Simulation summary

At the r2SCAN meta-GGA level, Cr3S4-type Co3Se4 shows an energy above the convex hull of 36 meV/atom, a cohesive energy of 3.77 eV per atom, a total DOS at the Fermi energy of 0.10 per eV per atom, a bare linear specific-heat coefficient γb of 1.75 mJ/(mol K²) and a ρ of 6.93 g/cm³. Experimentally, Co3Se4 (bornhardtite, Fd-3m) has a density of 6.17 g/cm³. At the r2SCAN meta-GGA level, Hf4BiAs2P (space group P-6m2) shows an energy above the convex hull of 79 meV/atom, a cohesive energy of 5.57 eV per atom, a total DOS at the Fermi energy of 0.22 per eV per atom, a bare linear specific-heat coefficient γb of 4.08 mJ/(mol K²), a ρ of 11.11 g/cm³ and a ΔEf with SOC of -0.956 eV per atom. At the r²SCAN+rVV10 level, orthorhombic Sr5In2Bi6 (space group Pbam, no. 55) shows an energy above the convex hull of 0.0 meV/atom, a cohesive energy of 3.19 eV per atom, a total DOS at the Fermi energy of 0.16 per eV per atom, a bare linear specific-heat coefficient γb of 5.1 mJ/(mol K²), a ρ of 6.94 g/cm³ and a ΔEf with SOC of -0.858 eV per atom. According to r2SCAN meta-GGA, monoclinic Ti3Au4Zn2 (space group C2/m, no. 12) has an energy above the convex hull of 80 meV/atom, a cohesive energy of 3.76 eV per atom, a total DOS at the Fermi energy of 0.49 per eV per atom, a bare linear specific-heat coefficient γb of 10.44 mJ/(mol K²), a ρ of 12.01 g/cm³ and a ΔEf with SOC of -0.376 eV per atom.